Simulation summary

Q: What does PBEsol+DMFT give for CsRhSe₂ in #164?
A: The largest local d moment surviving at long times in the paramagnet is 0.000 μB and the largest instantaneous d-shell magnetic moment is 1.168 μB.